First-principles data

With mBJ, we obtain for a neutral Na interstitial in Cl6 In1 Na3 (R3̄, rhombohedral) (30 atoms per supercell) a total spin moment per cell of 1 μ_B and a maximum site-projected spin moment of 0.569 μ_B.